[DFT (r2SCAN)] Mg2ZrS4 [P4122]: zirconium 4d occupation number per atom = 2.5, sulfur 3p occupation number per atom = 5.1, centroid of the occupied S 3p PDOS (E_VBM = 0) = -1.87 eV
[r2SCAN+rVV10] BiLa₄PS₂ [P2/m, no. 10]: lanthanum 5d occupation number per atom = 2.0, lanthanum 4f occupation number per atom = 0.2, La 4f-band center vs. EF (occupied states) = -2.15 eV, bismuth 6s occupation number per atom = 1.5, Bi 6s-band center vs. EF (occupied states) = -10.72 eV, bismuth 6p occupation number per atom = 3.6
[DFT (r2SCAN)] SnZr₂N [P6₃/mmc, no. 194]: zirconium 4d occupation number per atom = 2.9, Zr 4d-band center vs. EF (occupied states) = -3.01 eV, tin 5s occupation number per atom = 1.4, Sn 5s-band center vs. EF (occupied states) = -7.93 eV, tin 5p occupation number per atom = 2.8, Sn 5p-band center vs. EF (occupied states) = -3.41 eV
[r2SCAN+rVV10] alpha″-Cd3As2 [P42/nmc]: cadmium 4d occupation number per atom = 10, Cd 4d-band center vs. EF (occupied states) = -8.96 eV, arsenic 4s occupation number per atom = 1.8, As 4s-band center vs. EF (occupied states) = -10.91 eV, arsenic 4p occupation number per atom = 4.6, As 4p-band center vs. EF (occupied states) = -2.58 eV